Simulation summary

According to r²SCAN, tetragonal TiRh5Zn2 in #139 has a plasma frequency ωp of 4.01 eV, an RMS Fermi velocity of 4.29 ×10⁵ m/s, a ρλ of 14.1 ×10⁻¹⁶ Ω m², a minimum plasma frequency of 3.54 eV, a maximum Drude plasma frequency of 4.23 eV and a ρ0λ along the best axis of 13.2 ×10⁻¹⁶ Ω m². At the r²SCAN level, tetragonal Zr4Cu in #87 shows a plasma frequency ωp of 3.47 eV, an RMS Fermi velocity of 2.98 ×10⁵ m/s, a ρλ of 13.2 ×10⁻¹⁶ Ω m², a minimum plasma frequency of 3.20 eV, a maximum Drude plasma frequency of 3.95 eV and a ρ0λ along the best axis of 10.7 ×10⁻¹⁶ Ω m². According to r2SCAN+rVV10, monoclinic Ba3InP in #12 has a plasma frequency ωp of 1.32 eV, an RMS Fermi velocity of 2.59 ×10⁵ m/s, a ρλ of 76.4 ×10⁻¹⁶ Ω m², a minimum plasma frequency of 0.61 eV, a maximum Drude plasma frequency of 1.84 eV and a ρ0λ along the best axis of 42.3 ×10⁻¹⁶ Ω m². At the r²SCAN level, rhombohedral Zr4C2Bi in #166 shows a plasma frequency ωp of 3.98 eV, an RMS Fermi velocity of 5.03 ×10⁵ m/s, a ρλ of 17.5 ×10⁻¹⁶ Ω m², a minimum plasma frequency of 2.08 eV, a maximum Drude plasma frequency of 4.65 eV and a ρ0λ along the best axis of 13.6 ×10⁻¹⁶ Ω m². At the r²SCAN level, CrFe2Ni in Cmm2 shows a plasma frequency ωp of 4.72 eV, an RMS Fermi velocity of 3.63 ×10⁵ m/s, a ρλ of 9.24 ×10⁻¹⁶ Ω m², a minimum plasma frequency of 3.71 eV, a maximum Drude plasma frequency of 5.30 eV and a ρ0λ along the best axis of 7.63 ×10⁻¹⁶ Ω m². At the r²SCAN level, Sc2FeIn8 in P4/mmm shows a plasma frequency ωp of 3.18 eV, an RMS Fermi velocity of 4.66 ×10⁵ m/s, a ρλ of 24.9 ×10⁻¹⁶ Ω m², a minimum plasma frequency of 3.05 eV, a maximum Drude plasma frequency of 3.43 eV and a ρ0λ along the best axis of 21.6 ×10⁻¹⁶ Ω m². According to r²SCAN, monoclinic HfZrTiPd4As4 in #6 has a plasma frequency ωp of 1.06 eV, an RMS Fermi velocity of 2.37 ×10⁵ m/s, a ρλ of 115 ×10⁻¹⁶ Ω m², a minimum plasma frequency of 0.84 eV, a maximum Drude plasma frequency of 1.22 eV and a ρ0λ along the best axis of 91.3 ×10⁻¹⁶ Ω m². At the r²SCAN level, tetragonal Y2NiAuAl6 in #99 shows a plasma frequency ωp of 4.64 eV, an RMS Fermi velocity of 6.59 ×10⁵ m/s, a ρλ of 16.0 ×10⁻¹⁶ Ω m², a minimum plasma frequency of 4.11 eV, a maximum Drude plasma frequency of 4.88 eV and a ρ0λ along the best axis of 15.1 ×10⁻¹⁶ Ω m². According to r²SCAN, orthorhombic SrAuZn2Al in #44 has a plasma frequency ωp of 5.58 eV, an RMS Fermi velocity of 7.15 ×10⁵ m/s, a ρλ of 12.1 ×10⁻¹⁶ Ω m², a minimum plasma frequency of 4.83 eV, a maximum Drude plasma frequency of 6.06 eV and a ρ0λ along the best axis of 10.3 ×10⁻¹⁶ Ω m². According to r²SCAN, orthorhombic Sc2CoAgGa4 in #38 has a plasma frequency ωp of 2.81 eV, an RMS Fermi velocity of 3.45 ×10⁵ m/s, a ρλ of 23.5 ×10⁻¹⁶ Ω m², a minimum plasma frequency of 2.35 eV, a maximum Drude plasma frequency of 3.23 eV and a ρ0λ along the best axis of 19.8 ×10⁻¹⁶ Ω m². At the r²SCAN level, hexagonal LaCo2Si in #194 shows a plasma frequency ωp of 4.08 eV, an RMS Fermi velocity of 3.88 ×10⁵ m/s, a ρλ of 13.6 ×10⁻¹⁶ Ω m², a minimum plasma frequency of 3.64 eV, a maximum Drude plasma frequency of 4.29 eV and a ρ0λ along the best axis of 12.7 ×10⁻¹⁶ Ω m². At the r²SCAN level, orthorhombic La2YRu in #62 shows a plasma frequency ωp of 1.87 eV, an RMS Fermi velocity of 1.99 ×10⁵ m/s, a ρλ of 30.3 ×10⁻¹⁶ Ω m², a minimum plasma frequency of 1.73 eV, a maximum Drude plasma frequency of 1.97 eV and a ρ0λ along the best axis of 27.9 ×10⁻¹⁶ Ω m². At the r²SCAN level, orthorhombic SrPdAu in #74 shows a plasma frequency ωp of 3.82 eV, an RMS Fermi velocity of 7.15 ×10⁵ m/s, a ρλ of 25.1 ×10⁻¹⁶ Ω m², a minimum plasma frequency of 3.47 eV, a maximum Drude plasma frequency of 4.28 eV and a ρ0λ along the best axis of 21.8 ×10⁻¹⁶ Ω m². At the r²SCAN level, tetragonal La5RhAg4 in #123 shows a plasma frequency ωp of 3.92 eV, an RMS Fermi velocity of 4.29 ×10⁵ m/s, a ρλ of 14.7 ×10⁻¹⁶ Ω m², a minimum plasma frequency of 3.52 eV, a maximum Drude plasma frequency of 4.10 eV and a ρ0λ along the best axis of 13.4 ×10⁻¹⁶ Ω m². At the r²SCAN level, monoclinic Rb2Co2NpS4 in #12 shows a plasma frequency ωp of 1.38 eV, an RMS Fermi velocity of 2.74 ×10⁵ m/s, a ρλ of 75.6 ×10⁻¹⁶ Ω m², a minimum plasma frequency of 0.11 eV, a maximum Drude plasma frequency of 2.36 eV and a ρ0λ along the best axis of 26.0 ×10⁻¹⁶ Ω m². At the r²SCAN level, tetragonal Ca2Au4InGe3 in #115 shows a plasma frequency ωp of 5.26 eV, an RMS Fermi velocity of 7.86 ×10⁵ m/s, a ρλ of 14.2 ×10⁻¹⁶ Ω m², a minimum plasma frequency of 5.05 eV, a maximum Drude plasma frequency of 5.37 eV and a ρ0λ along the best axis of 13.3 ×10⁻¹⁶ Ω m².